DFT results

MgTe in P6₃/m, No. 176, at 300 K by r²SCAN+rVV10 → a-axis lattice thermal conductivity of a single 100 nm grain 0.76 W m⁻¹ K⁻¹, lattice thermal conductivity along the b axis within a single 100 nm grain 0.76 W m⁻¹ K⁻¹, phonon thermal conductivity in the c direction inside one 100 nm grain 2.4 W m⁻¹ K⁻¹
NiInTeO₆ in P4₂nm, No. 102, at 600 K by r²SCAN+U → a-axis lattice thermal conductivity of a single 100 nm grain 3.6 W m⁻¹ K⁻¹, lattice thermal conductivity along the b axis within a single 100 nm grain 3.6 W m⁻¹ K⁻¹, phonon thermal conductivity in the c direction inside one 100 nm grain 3.4 W m⁻¹ K⁻¹
SnO2 in Pbcn, at 300 K by r2SCAN → a-axis lattice thermal conductivity of a single 100 nm grain 9.3 W m⁻¹ K⁻¹, lattice thermal conductivity along the b axis within a single 100 nm grain 12 W m⁻¹ K⁻¹, phonon thermal conductivity in the c direction inside one 100 nm grain 8.8 W m⁻¹ K⁻¹
BaSr₂Bi₂ in P-3m1, No. 164, at 300 K by r²SCAN+rVV10 → a-axis lattice thermal conductivity of a single 100 nm grain 0.98 W m⁻¹ K⁻¹, lattice thermal conductivity along the b axis within a single 100 nm grain 0.98 W m⁻¹ K⁻¹, phonon thermal conductivity in the c direction inside one 100 nm grain 1.2 W m⁻¹ K⁻¹
AgCoPO₄ in P-1, No. 2, at 300 K by r²SCAN+U → a-axis lattice thermal conductivity of a single 100 nm grain 1.0 W m⁻¹ K⁻¹, lattice thermal conductivity along the b axis within a single 100 nm grain 1.2 W m⁻¹ K⁻¹, phonon thermal conductivity in the c direction inside one 100 nm grain 1.1 W m⁻¹ K⁻¹
Ba₃NiSn₂O₉ in P-3m1, No. 164, at 600 K by r²SCAN+U → a-axis lattice thermal conductivity of a single 100 nm grain 1.8 W m⁻¹ K⁻¹, lattice thermal conductivity along the b axis within a single 100 nm grain 1.8 W m⁻¹ K⁻¹, phonon thermal conductivity in the c direction inside one 100 nm grain 1.6 W m⁻¹ K⁻¹
Ca2MnAs2 in Ibam, at 300 K by r2SCAN → a-axis lattice thermal conductivity of a single 100 nm grain 2.2 W m⁻¹ K⁻¹, lattice thermal conductivity along the b axis within a single 100 nm grain 1.5 W m⁻¹ K⁻¹, phonon thermal conductivity in the c direction inside one 100 nm grain 3.0 W m⁻¹ K⁻¹
Al₂Se₃ in Cc, No. 9, at 600 K by r2SCAN → a-axis lattice thermal conductivity of a single 100 nm grain 1.6 W m⁻¹ K⁻¹, lattice thermal conductivity along the b axis within a single 100 nm grain 1.3 W m⁻¹ K⁻¹, phonon thermal conductivity in the c direction inside one 100 nm grain 2.2 W m⁻¹ K⁻¹
Hf(SeO₃)₂ in P2₁/c, No. 14, at 300 K by r2SCAN → a-axis lattice thermal conductivity of a single 100 nm grain 1.4 W m⁻¹ K⁻¹, lattice thermal conductivity along the b axis within a single 100 nm grain 1.1 W m⁻¹ K⁻¹, phonon thermal conductivity in the c direction inside one 100 nm grain 0.79 W m⁻¹ K⁻¹
Mg₂ScNbO₆ in R3, No. 146, at 600 K by r2SCAN → a-axis lattice thermal conductivity of a single 100 nm grain 3.5 W m⁻¹ K⁻¹, lattice thermal conductivity along the b axis within a single 100 nm grain 3.5 W m⁻¹ K⁻¹, phonon thermal conductivity in the c direction inside one 100 nm grain 3.4 W m⁻¹ K⁻¹
K2NiF4-type Rb₂NiF₄, at 300 K by r²SCAN+U → a-axis lattice thermal conductivity of a single 100 nm grain 2.6 W m⁻¹ K⁻¹, lattice thermal conductivity along the b axis within a single 100 nm grain 2.6 W m⁻¹ K⁻¹, phonon thermal conductivity in the c direction inside one 100 nm grain 1.1 W m⁻¹ K⁻¹
LaAuO₃ in P2₁/m, No. 11, at 300 K by r2SCAN → a-axis lattice thermal conductivity of a single 100 nm grain 4.3 W m⁻¹ K⁻¹, lattice thermal conductivity along the b axis within a single 100 nm grain 8.4 W m⁻¹ K⁻¹, phonon thermal conductivity in the c direction inside one 100 nm grain 5.9 W m⁻¹ K⁻¹
LaY₂TaO₇ in Cmcm, No. 63, at 600 K by r2SCAN → a-axis lattice thermal conductivity of a single 100 nm grain 1.9 W m⁻¹ K⁻¹, lattice thermal conductivity along the b axis within a single 100 nm grain 1.7 W m⁻¹ K⁻¹, phonon thermal conductivity in the c direction inside one 100 nm grain 2.5 W m⁻¹ K⁻¹
orthorhombic Ba₂SiO₄, at 300 K by r2SCAN → a-axis lattice thermal conductivity of a single 100 nm grain 1.1 W m⁻¹ K⁻¹, lattice thermal conductivity along the b axis within a single 100 nm grain 1.1 W m⁻¹ K⁻¹, phonon thermal conductivity in the c direction inside one 100 nm grain 0.81 W m⁻¹ K⁻¹
δ1-LiZnPO₄, at 600 K by r2SCAN → a-axis lattice thermal conductivity of a single 100 nm grain 2.2 W m⁻¹ K⁻¹, lattice thermal conductivity along the b axis within a single 100 nm grain 2.6 W m⁻¹ K⁻¹, phonon thermal conductivity in the c direction inside one 100 nm grain 2.4 W m⁻¹ K⁻¹
Mn₄Nb₂O₉ in P-3c1, No. 165, at 600 K by r²SCAN+U → a-axis lattice thermal conductivity of a single 100 nm grain 2.1 W m⁻¹ K⁻¹, lattice thermal conductivity along the b axis within a single 100 nm grain 2.1 W m⁻¹ K⁻¹, phonon thermal conductivity in the c direction inside one 100 nm grain 2.1 W m⁻¹ K⁻¹
MgMnAsO₆ in P-31c, No. 163, at 600 K by r²SCAN+U (remark: metallic, and in good metals electrons carry most of the heat; the lattice part leaves out scattering by electrons, so may be too high) → a-axis lattice thermal conductivity of a single 100 nm grain 3.9 W m⁻¹ K⁻¹, lattice thermal conductivity along the b axis within a single 100 nm grain 3.9 W m⁻¹ K⁻¹, phonon thermal conductivity in the c direction inside one 100 nm grain 2.0 W m⁻¹ K⁻¹
CaSc₂Te₄ in P2/m, No. 10, at 300 K by r²SCAN+rVV10 → a-axis lattice thermal conductivity of a single 100 nm grain 3.4 W m⁻¹ K⁻¹, lattice thermal conductivity along the b axis within a single 100 nm grain 4.2 W m⁻¹ K⁻¹, phonon thermal conductivity in the c direction inside one 100 nm grain 2.2 W m⁻¹ K⁻¹
CrUSe₃ in Pnma, No. 62, at 300 K by r2SCAN → a-axis lattice thermal conductivity of a single 100 nm grain 1.1 W m⁻¹ K⁻¹, lattice thermal conductivity along the b axis within a single 100 nm grain 1.0 W m⁻¹ K⁻¹, phonon thermal conductivity in the c direction inside one 100 nm grain 0.77 W m⁻¹ K⁻¹
Ga₂Al₄O₉ in P-3c1, No. 165, at 300 K by r2SCAN → a-axis lattice thermal conductivity of a single 100 nm grain 8.3 W m⁻¹ K⁻¹, lattice thermal conductivity along the b axis within a single 100 nm grain 8.3 W m⁻¹ K⁻¹, phonon thermal conductivity in the c direction inside one 100 nm grain 8.6 W m⁻¹ K⁻¹
CaMgSiO₄ olivine, at 300 K by r2SCAN → a-axis lattice thermal conductivity of a single 100 nm grain 3.5 W m⁻¹ K⁻¹, lattice thermal conductivity along the b axis within a single 100 nm grain 5.5 W m⁻¹ K⁻¹, phonon thermal conductivity in the c direction inside one 100 nm grain 5.7 W m⁻¹ K⁻¹
MnRh₂Te₂Se₂ in C2/m, No. 12, at 300 K by r2SCAN (remark: metallic, and in good metals electrons carry most of the heat; the lattice part leaves out scattering by electrons, so may be too high) → a-axis lattice thermal conductivity of a single 100 nm grain 1.6 W m⁻¹ K⁻¹, lattice thermal conductivity along the b axis within a single 100 nm grain 3.6 W m⁻¹ K⁻¹, phonon thermal conductivity in the c direction inside one 100 nm grain 2.6 W m⁻¹ K⁻¹
MgIn2VO6 in P1, at 300 K by r²SCAN+U → a-axis lattice thermal conductivity of a single 100 nm grain 4.5 W m⁻¹ K⁻¹, lattice thermal conductivity along the b axis within a single 100 nm grain 4.4 W m⁻¹ K⁻¹, phonon thermal conductivity in the c direction inside one 100 nm grain 4.3 W m⁻¹ K⁻¹
Mg6SeS5 in C2/m, at 300 K by r2SCAN → a-axis lattice thermal conductivity of a single 100 nm grain 4.0 W m⁻¹ K⁻¹, lattice thermal conductivity along the b axis within a single 100 nm grain 3.7 W m⁻¹ K⁻¹, phonon thermal conductivity in the c direction inside one 100 nm grain 4.1 W m⁻¹ K⁻¹